- sodium titanium pyrophosphate (NaTiP2O7) [P21/c]: r2SCAN+U electron mass (at 8° from a) 20 m_e, electron mass (along b) 27 m_e, electron mass (at 8° from the normal to the ab plane) 28 m_e
- Sr-hardystonite (strontium zinc silicate), point defect V_Sr, in the growth that favours it most: r2SCAN with HSE06 band edges (remark: further charges may be stable) formation energy with Fermi level at valence band top (charge -1) 5.11 eV, formation energy with Fermi level at valence band top (charge -2) 7.07 eV
- GaAl4N5 [I4/m]: PBEsol electron effective mass 0.44 m_e
- CaNiP4O12 [C2/c]: HSE06 calculated band gap 6.11 eV
- Ba5Si3 (barium silicide) [P4/ncc]: r2SCAN hydrostatic bulk modulus 26.4 GPa
- Al6Ge5 [R-3c], B on Ge's site, site 18e at 0.35 0 0.25: r2SCAN with HSE06 band edges transition level above valence band (0/-1) 0.00 eV, transition level below conduction band (0/-1) 0.82 eV
- sodium carbide (Na2C2) [I41/acd]: r2SCAN electron effective mass 0.76 m_e
- Mg3CdF8 [Cmmm], neutral Mg vacancy (site 1 of 2), 24-atom cell, from the pure elements: r2SCAN (remark: doubtful: it includes the strain energy of another functional's geometry) formation energy 13.35 eV